Computed values

Nb$_{5}$Si$_{3}$ (I4/mcm, no. 140) was studied in r²SCAN, where its thermal pressure at 300 K (a) equals 3.6 MPa/K, its thermal pressure at 300 K (b) equals 3.6 MPa/K and its thermal pressure at 300 K (c) equals 3.5 MPa/K.
Pt2Te3 (R-3m) was studied in r²SCAN+rVV10, where its thermal pressure at 300 K (a) equals 2.1 MPa/K, its thermal pressure at 300 K (b) equals 2.1 MPa/K and its thermal pressure at 300 K (c) equals 1.4 MPa/K.
Within r²SCAN+rVV10, Bi$_{4}$In$_{2}$S$_{9}$ (P$\bar{3}$c1, no. 165) is found to have a thermal pressure at 300 K (a) of 2.2 MPa/K, a thermal pressure at 300 K (b) of 2.2 MPa/K and a thermal pressure at 300 K (c) of 2.1 MPa/K.
AlB2-type CrB2 (P6/mmm) was studied in r²SCAN, where its thermal pressure at 300 K (a) equals 4.0 MPa/K, its thermal pressure at 300 K (b) equals 4.0 MPa/K and its thermal pressure at 300 K (c) equals 4.8 MPa/K.
Within r²SCAN, CaZn (Cmcm, no. 63) is found to have a thermal pressure at 300 K (a) of 1.9 MPa/K, a thermal pressure at 300 K (b) of 2.4 MPa/K and a thermal pressure at 300 K (c) of 1.7 MPa/K.
Within r²SCAN, BaMgGe (P4/nmm, no. 129) is found to have a thermal pressure at 300 K (a) of 1.9 MPa/K, a thermal pressure at 300 K (b) of 1.9 MPa/K and a thermal pressure at 300 K (c) of 1.5 MPa/K.